Calculated properties

Task: estimate the the RPA on the volume (on r2SCAN's orbitals) result for At4 Cs1 Rb2 Tl1 (#166).
Answer: volume by the RPA 51.19 Å³ per atom

Q: What does the RPA on the volume (on r2SCAN's orbitals) give for Ba2Ta2O7 (Fd-3m)?
A: The volume by the RPA is 14.63 Å³ per atom.